Pt7Pd2Sr3 (R-3m, rhombohedral) / DFT-r2SCAN / bare plasma frequency ωpl: 3.40 eV / root-mean-square Fermi velocity: 4.09 ×10⁵ m/s / product of resistivity and mean free path: 19.2 ×10⁻¹⁶ Ω m² / smallest intraband plasma frequency: 1.72 eV / plasma frequency along the direction where it is highest: 3.99 eV / resistivity scaling figure of merit ρλ for the best axis: 14.3 ×10⁻¹⁶ Ω m²
Fe2Li4SiO7 (P-1, triclinic) / r²SCAN+U / effective hole mass 9° away from the [1−10] direction: 1.2 m_0 / valence-band hole effective mass at an angle of 5° to the reciprocal axis c*: 2.5 m_0 / effective hole mass 8° away from the [110] direction: 18 m_0
Zr2CaTeO8 (Cmmm, orthorhombic), antisite Ca on the Zr sublattice / r²SCAN with HSE06 band edges / (0/-) acceptor level above the valence band: 1.16 eV / (0/-) acceptor level below the conduction band: 2.78 eV / (-/2-) double acceptor level above the valence band: 1.26 eV / (-/2-) double acceptor level below the conduction band: 2.67 eV
MoKO3 (Pm-3m, cubic) / DFT-r2SCAN / formation enthalpy: -2.2 eV per atom
PbSnS4 (P2_1/c, monoclinic) / rev-vdW-DF2 (remark: doubtful: it includes the strain energy of another functional's geometry) / formation enthalpy: -0.4 eV per atom
L12 MnZn3 (Pm-3m) / DFT-r2SCAN / αV/3 at 100 K: 13.9 ppm/K / αV/3 at 200 K: 18.6 ppm/K / αV/3 at 300 K: 19.8 ppm/K / αV/3 at 400 K: 20.0 ppm/K / αV/3 at 500 K: 20.0 ppm/K / αV/3 at 700 K: 21.0 ppm/K
WNbS3Te (Pmm2, orthorhombic) / rVV10 / incompressibility: 47 GPa
PuKS2 (R-3m, rhombohedral) / DFT-HSE06 / theoretical E_gap: 1.7 eV
PuKRb2F6 (C2/m, monoclinic) / r²SCAN+U / net spin moment: 0.5 μ_B/atom
Sc4Se3S2 (C2/m, monoclinic) / r²SCAN+rVV10, from the Fermi surface / mean intraband plasma frequency: 3.61 eV
ThRbBS4 (P2_1/m, monoclinic) / DFT-r2SCAN / convex hull distance ΔE_hull: 15 meV/atom / E_coh per atom: 5.09 eV per atom / ρ: 4.46 g/cm3 / ΔHf (incl. SOC): -1.561 eV per atom
BeZnS2 (P-4m2, tetragonal), conduction electrons / r²SCAN + spin-orbit coupling / 600 K Seebeck coefficient when doped to 1e+18 carriers per cubic centimeter: -576 μV/K / 600 K Seebeck coefficient when doped to 1e+19 carriers per cubic centimeter: -380 μV/K / 600 K Seebeck coefficient when doped to 1e+20 carriers per cubic centimeter: -198 μV/K / 600 K Seebeck coefficient when doped to 1e+21 carriers per cubic centimeter: -72 μV/K